Simulation summary

Task: estimate the PBEsol result for Sc2InN3 (space group Immm).
Answer: softest optical mode frequency at q = 0 (negative if unstable) 135.2 cm^-1, mean linear thermal expansivity at 300 K 8.791 ppm/°C, heat-capacity-weighted average of the mode Grüneisen parameters at 300 K 1.875, constant-pressure heat capacity at 300 K 120.48 J/(mol K) and third-law entropy at 298.15 K 113.04 J/(mol K)